Computed values

| Crystal | Space group | System | Functional | Electron effective mass m* [m_e] |
|---|---|---|---|---|
| Sn$_{2}$ZrPbO$_{6}$ | #99 | under 2.5 GPa pressure | DFT (PBEsol) | 0.34 |